Calculated properties

When MnO [P42/mmc] is calculated with MACE-MPA-0 (machine-learned potential) (remark: not the ground state), the unit cell volume (4 atoms) is 54.50 Å³.
We ran DFT-r2SCAN on TiRu2NiSi2 [P4mm] and found that its volume of the unit cell (6 atoms) is 76.42 Å³.
We ran DFT-HSE06 on Mo2SrSi2C [P4/mmm] and found that its cell volume V (Z = 1) is 97.86 Å³.
We ran DFT-r2SCAN on Fe5WTi2B2 [P4/mbm] and found that its unit cell volume is 214.4 Å³ and its number of formula units Z is 2.
When marcasite-type osmium diphosphide is calculated with DFT (LDA), the unit cell volume is 86.21 Å³, the number of formula units Z is 2 and the volume per atom is 14.37 Å³.
When Ge4SiC [P3m1] is calculated with DFT-PBEsol, the unit cell volume is 111.0 Å³ and the number of formula units Z is 1.
When BiAlTe3 [P21/m] is calculated with DFT-r2SCAN, the conventional cell volume is 381.5 Å³, the number of formula units Z is 2 and the volume per atom is 38.15 Å³.
We ran DFT-PBEsol on Sc2S [P63mc] and found that its unit cell volume is 119.8 Å³, its number of formula units Z is 2 and its volume per atom is 19.97 Å³.
When GaW3 [Pm-3n] is calculated with DFT (LDA), the conventional cell volume is 118.7 Å³ and the number of formula units Z is 2.
When Sn5C3 [P-43m] is calculated with DFT (LDA), the cell volume V is 152.6 Å³ and the number of atoms in the cell is 8.
When GaZrHf [Fmmm] is calculated with DFT-r2SCAN, the volume of the unit cell is 478.1 Å³ and the number of atoms in the cell is 24.
We ran DFT-r2SCAN on AuAgLa [Imm2] and found that its unit cell volume is 290.3 Å³ and its number of atoms in the cell is 12.
When SnIn3Co2Cu2 [Pmm2] is calculated with DFT-r2SCAN, the unit-cell volume (Z = 1) is 137.0 Å³.
When Mn7Hf2 [C2/m] is calculated with DFT-r2SCAN, the cell volume V is 272.0 Å³ and the number of formula units Z is 2.
We ran PET-MAD-S 1.6 (machine-learned potential) on YSc [P-6m2] and found that its unit cell volume is 58.62 Å³, its number of formula units Z is 1 and its volume per atom is 29.31 Å³.
We ran r2SCAN+rVV10 on RuHf2Si2 [Immm] and found that its unit cell volume is 161.0 Å³, its number of atoms in the cell is 10 and its volume per atom is 16.10 Å³.
When AlTaZrC [P63mc] is calculated with DFT-r2SCAN, the volume of the conventional unit cell (8 atoms) is 125.1 Å³.
We ran r2SCAN+rVV10 on InAlS3 [P61] and found that its unit cell volume is 696.6 Å³, its number of formula units Z is 6 and its volume per atom is 23.22 Å³.
We ran DFT-PBEsol on CaYCu2Ga4 [Amm2] and found that its volume of the unit cell is 276.9 Å³ and its number of formula units Z is 2.
When C3H6MoN2O6 [P21/m] is calculated with rVV10, the cell volume (36 atoms) is 380.4 Å³ and the volume per atom is 10.57 Å³.
When SnBa2P2 [Immm] is calculated with DFT-r2SCAN, the cell volume V is 287.5 Å³ and the number of formula units Z is 2.
When MnNiI2 [R3m] is calculated with r2SCAN+rVV10, the unit cell volume (hexagonal axes) is 333.1 Å³, the number of formula units Z is 3 and the volume per atom is 27.76 Å³.
When Ti2CaSrN4 [P4mm] is calculated with MACE-MPA-0+D3(BJ) (machine-learned potential), the cell volume is 110.5 Å³, the number of atoms in the cell is 8 and the volume per atom is 13.81 Å³.
When Bi4Pd4TiHf2 [Pm] is calculated with DFT-r2SCAN, the cell volume V (Z = 1) is 243.4 Å³.
When SnZn [P-6m2] is calculated with MS2, the unit cell volume is 42.15 Å³, the number of formula units Z is 1 and the volume per atom is 21.07 Å³.
We ran DFT-PBEsol on CuAuCs4As2 [C2/m] and found that its conventional cell volume is 543.1 Å³ and its number of formula units Z is 2.
When Sn4H8N2S2 [C2/c] is calculated with rVV10, the unit cell volume (64 atoms) is 1049 Å³.
When Sc4Sb2GeP [P-3m1] is calculated with DFT-HSE06, the cell volume is 179.9 Å³ and the number of formula units Z is 1.
We ran DFT (LDA) on Pt2Mo [Fd-3m] and found that its unit cell volume is 371.1 Å³ and its number of atoms in the cell is 24.
We ran DFT-r2SCAN on InSc5N6 [Cm] and found that its volume of the conventional unit cell (Z = 2) is 328.7 Å³.
We ran DFT-PBEsol on hafnium orthosilicate (HfSiO4) [P2] and found that its unit cell volume (18 atoms) is 333.9 Å³.
When WTa3B3 [R3m] is calculated with DFT-r2SCAN, the cell volume V (hexagonal axes, Z = 3) is 270.8 Å³.